First-principles data

r²SCAN run on VMoRh [P4/nmm, No. 129] finished: optical reflectivity R at 450 nm = 63 %, optical reflectivity R at 550 nm = 64 %, optical reflectivity R at 633 nm = 64 %, optical reflectivity R at 650 nm = 64 %
r²SCAN run on Na4Li8Sn3P [Pm-3m, No. 221] finished: rigidity modulus = 18 GPa, Young's modulus (Y) = 45 GPa